First-principles data

Ca2La2Re2O9 (P321) by DFT-HSE06 -> cell volume V 626.0 Å³, number of formula units Z 3
K3B6O10Br (R3m, no. 160) by rev-vdW-DF2 -> conventional cell volume (hexagonal axes) 787.2 Å³, number of atoms in the cell 60, volume per atom 13.12 Å³
Pt5Au (Cmmm, no. 65) by TM -> conventional cell volume 184.5 Å³, number of formula units Z 2
Er2OsAl3 (P63/mmc) by DFT-r2SCAN -> unit cell volume (12 atoms) 223.1 Å³
PtSn4 (Ccce, no. 68) by DFT-PBE -> unit cell volume 495.5 Å³, number of atoms in the cell 20
CaPdAs (P-6m2, no. 187) by LAK -> unit cell volume 65.96 Å³, number of formula units Z 1
K2AuMnCl6 (P-3m1, no. 164) by MACE-MPA-0 (machine-learned potential) -> volume of the unit cell 279.3 Å³, number of formula units Z 1, volume per atom 27.93 Å³
PbGe3Te4 (Cmmm) by DFT-PBE -> cell volume V 467.5 Å³, number of formula units Z 2
Mg6Cu2In (Immm, no. 71) by DFT (LDA) -> unit cell volume 675.0 Å³, number of formula units Z 4, volume per atom 18.75 Å³
CoSi2Bi (P-3m1, no. 164) by r2SCAN+rVV10 -> unit cell volume 146.0 Å³, number of formula units Z 2, volume per atom 18.25 Å³
Ba2CuRuO6 (P4/mmm, no. 123) by DFT-r2SCAN -> unit cell volume (Z = 1) 131.2 Å³, volume per atom 13.12 Å³
Pd3Ag4Au4 (Amm2, no. 38) by DFT-r2SCAN -> volume of the conventional unit cell (22 atoms) 386.1 Å³
Ta4GeSi (P4/mcc) by DFT-PBEsol -> unit cell volume 193.9 Å³, number of atoms in the cell 12
BaAsO3 (Fm-3m, no. 225) by SevenNet-l3i5 (machine-learned potential) -> volume of the unit cell 548.3 Å³, number of atoms in the cell 40
V5Al (Cmmm) by HSEsol -> cell volume (Z = 2) 157.2 Å³
rutile-type MnF2 by DFT-PBEsol -> volume of the unit cell (6 atoms) 77.10 Å³, volume per atom 12.85 Å³
Sr2TeS (P4/mmm, no. 123) by PBEsol+D3(BJ) -> unit cell volume 121.6 Å³, number of formula units Z 1
Cs2MoOCl5 (I4mm, no. 107) by DFT-PBEsol -> conventional cell volume (Z = 2) 522.9 Å³
La2RuRhB2N2 (P-4m2) by DFT-r2SCAN -> cell volume (Z = 1) 112.3 Å³
In2Ga4As3NSb2 (P1, no. 1) by DFT-PBEsol (remark: doubtful: it relaxed to a cell whose proportions differ from the given one's by over 8%) -> unit-cell volume (12 atoms) 285.1 Å³
Ba3MgO4 (Pm-3m, no. 221) by DFT-HSE06 -> unit cell volume 152.3 Å³, number of atoms in the cell 8
TlGaSnSe3 (Cmcm, no. 63) by r2SCAN+rVV10 -> unit cell volume 669.6 Å³, number of formula units Z 4
MgAl2 (Cmcm, no. 63) by DFT-PBE -> volume of the unit cell 220.2 Å³, number of formula units Z 4, volume per atom 18.35 Å³
Cr2B (I4/mcm) by DFT-r2SCAN -> unit cell volume (Z = 4) 110.8 Å³